First-principles data

With r2SCAN, we obtain for ferroelectric BaAl₂O₄ (remark: signs depend on the cell's orientation) a NLO coefficient d33 of -0.02 pm/V and a NLO coefficient d31 of 0.00 pm/V.

With r2SCAN, we obtain for hexagonal Ca₃CuAl₃Ge₂ [P6̄2m] a Fermi-level density of states of 0.19 per eV per atom.

Calculations on orthorhombic V₁₃W₃ [Amm2] with r2SCAN yield an average interband contribution to Im(ε) in the 800–2500 nm range of 16.

With r2SCAN, we obtain for LiInSi2O6 [C2/c] a static relative permittivity of 7.2.